Calculated properties

Within mBEEF, ordered Ba0.5Sr0.5PdRh2In4 in P2/m is found to have a density of states within about 0.4 eV of the Fermi level of 0.499 states/eV per atom.

Cu3 O4 Sr1 in Cmmm was studied in r2SCAN+U, where its shear modulus equals 46 GPa and its Young's modulus equals 120 GPa.